DFT results

Pnma YScO3(110) on P42/mnm MoO2(100) by r2SCAN+rVV10 (remark: an idealized interface; this method failed its lab check) → inverse interface capacitance (electronic response only) 2.8 m²/F, interface contribution to EOT (frozen ions) 1.0 Å